DFT results

BLYP gives La6IrRhO14 [C2/m] a net moment of 0.2 μB per atom. HSE06 predicts that LiFeF6 [R-3] (+3.6% [0001]/[11-20] shear strain) has a net moment of 0.4 μB per atom. r2SCAN+rVV10 gives NaOsBr6 [C2/c] a net moment of 0.0 μB per atom. r2SCAN gives Ti4TaBi [P-1] a net moment of 0.3 μB per atom.